DFT results

compound, space group, system, theory, result
LiCa2C3H, P4/mbm, "point defect Va_C, Wyckoff 2d, x = 0, y = 0.5, z = 0", r2SCAN with HSE06 band edges, transition level above valence band (-1/-2) 1.79 eV; transition level below conduction band (-1/-2) 0.21 eV
LaAl3(BO3)4, R32, -, DFT (r2SCAN), field gradient Vzz (La) -8.35 ×10²¹ V/m²; field gradient's asymmetry (La) 0.00; quadrupole coupling size (La) 41.6 MHz; highest NQR line (La) 8.91 MHz; field gradient Vzz (Al) 0.44 ×10²¹ V/m²; field gradient's asymmetry (Al) 0.21
LaIrSn3, Pmn21, -, DFT (r2SCAN), unscreened plasma energy of free electrons 2.18 eV; least unscreened plasma energy over polarisations 1.81 eV; lowest plasmon 12.83 eV; sunlight absorbed by an opaque piece 48 %; daylight through a 10 nm film 23 %; width of hyperbolic range 0.00 eV
SrO2(001) (I4/mmm)/KTaO3(100) (Pm-3m), -, -, r2SCAN+rVV10, work of separation 0.30 J/m²; shortest distance across 2.61 Å; interface dipole 0.80 eV